| formula | symmetry | method | shear modulus μ [GPa] | Young's modulus [GPa] | ν | mass density [g/cm³] | bulk modulus [GPa] | AU |
|---|---|---|---|---|---|---|---|---|
| intermetallic FePd₁₂In₃ | P4/mmm, No. 123 | DFT (r2SCAN) | 45.3 | 125 | 0.37 | 11.2 | 165 | 1.7 |